Simulation summary

crystal & symmetry & method & result \\
\hline
BiZnInS4 & Imma & r2SCAN & nearest neighbours (Zn–S) 2.36 Å; nearest neighbours (In–S) 2.64 Å; nearest neighbours (Bi–S) 2.78 Å \\
Y3PdPt2InSn2 & Amm2 & r2SCAN & nearest neighbours (Pd–Sn) 2.75 Å; nearest neighbours (Pd–In) 2.80 Å; nearest neighbours (Pt–Sn) 2.86 Å; nearest neighbours (Y–Pt) 3.00 Å \\
Ca3Zn4Ge4 & Immm & r2SCAN & nearest neighbours (Zn–Ge) 2.40 Å; nearest neighbours (Ca–Zn) 3.18 Å; nearest neighbours (Ca–Ge) 3.19 Å \\
HgTlAt & P4/nmm & r2SCAN+rVV10 & nearest neighbours (Tl–At) 3.41 Å; nearest neighbours (Hg–Hg) 3.46 Å \\
NiSO3·6H2O & R3 & r2SCAN+U+rVV10 & nearest neighbours (H–O) 0.98 Å; nearest neighbours (S–O) 1.54 Å; nearest neighbours (Ni–O) 2.04 Å \\
SrTeS3 & Pna21 & r2SCAN+rVV10 & nearest neighbours (Te–S) 2.37 Å; nearest neighbours (Sr–S) 2.97 Å \\
TiMnRhSi & F-43m & r2SCAN & nearest neighbours (Mn–Si) 2.54 Å; nearest neighbours (Rh–Si) 2.54 Å; nearest neighbours (Ti–Mn) 2.54 Å \\
CrPHS & R3m & r2SCAN+rVV10 & nearest neighbours (P–H) 1.42 Å; nearest neighbours (Cr–P) 2.26 Å; nearest neighbours (Cr–S) 2.29 Å \\
RbLiRe2O8 & C2/m & r2SCAN & nearest neighbours (Re–O) 1.72 Å; nearest neighbours (Li–O) 2.02 Å; nearest neighbours (Rb–O) 2.85 Å \\
Ti6IrTe2 & P-62m & r2SCAN & nearest neighbours (Ti–Ir) 2.52 Å; nearest neighbours (Ti–Te) 2.79 Å \\
C22H8F8I4 & P-1 & r2SCAN+rVV10 & nearest neighbours (C–H) 1.08 Å; nearest neighbours (C–F) 1.33 Å; nearest neighbours (C–C) 1.37 Å; nearest neighbours (C–I) 2.07 Å \\
defect stannite zinc indium selenide & - & r2SCAN+rVV10 & nearest neighbours (Zn–Se) 2.46 Å; nearest neighbours (In–Se) 2.60 Å \\
Na2LaTmTe4 & P2/m & r2SCAN+rVV10 & nearest neighbours (Tm–Te) 3.06 Å; nearest neighbours (Na–Te) 3.17 Å; nearest neighbours (La–Te) 3.19 Å \\
Cs4CeSm3S8 & R-3m & r2SCAN+rVV10 & nearest neighbours (Sm–S) 2.83 Å; nearest neighbours (Ce–S) 2.87 Å; nearest neighbours (Cs–S) 3.46 Å \\
Sc2HfNbO & P4/mmm & r2SCAN & nearest neighbours (Sc–O) 2.18 Å; nearest neighbours (Hf–O) 2.27 Å; nearest neighbours (Hf–Nb) 3.08 Å \\
GdAuSe2 & P-421m & r2SCAN & nearest neighbours (Au–Se) 2.71 Å; nearest neighbours (Gd–Se) 2.83 Å \\
Sr2CuO2IBr & I4mm & r2SCAN+U+rVV10 & nearest neighbours (Cu–O) 2.00 Å; nearest neighbours (Sr–O) 2.58 Å; nearest neighbours (Cu–Br) 3.02 Å; nearest neighbours (Sr–I) 3.33 Å \\
Zr6MnGa2 & P-62m & r2SCAN & nearest neighbours (Zr–Mn) 2.63 Å; nearest neighbours (Zr–Ga) 2.94 Å \\
Sr2Pd3ZnSi4 & P-4m2 & r2SCAN & nearest neighbours (Pd–Si) 2.46 Å; nearest neighbours (Zn–Si) 2.52 Å; nearest neighbours (Sr–Si) 3.25 Å \\
C10H15CaNO9P2 & P-1 & r2SCAN+rVV10 & nearest neighbours (Ca–O) 2.28 Å \\
MgAuZn2 & Pmmn & r2SCAN & nearest neighbours (Au–Zn) 2.73 Å; nearest neighbours (Mg–Au) 2.76 Å \\
KMgCo2Cl8 & P-1 & r2SCAN+U+rVV10 & nearest neighbours (Co–Cl) 2.21 Å; nearest neighbours (Mg–Cl) 2.48 Å; nearest neighbours (K–Cl) 3.44 Å \\
PuVO3 & P21/c & r2SCAN+U & nearest neighbours (V–O) 1.96 Å; nearest neighbours (Pu–O) 2.35 Å \\
Ti2Pt9Al & P4/mmm & r2SCAN & nearest neighbours (Ti–Pt) 2.73 Å; nearest neighbours (Pt–Pt) 2.75 Å; nearest neighbours (Pt–Al) 2.77 Å \\